Simulation summary

When C$_5$H$_{13}$Cl$_3$N$_2$Mn in P2$_1$ is calculated with SevenNet-0+D3(BJ) (machine-learned potential), the unit cell volume is 504.8 Å³ and the number of atoms in the cell is 48.

We ran r2SCAN meta-GGA on the V-Be compound V$_2$Be$_{17}$ in R-3m and found that its unit cell volume (hexagonal axes, Z = 3) is 482.8 Å³ and its volume per atom is 8.470 Å³.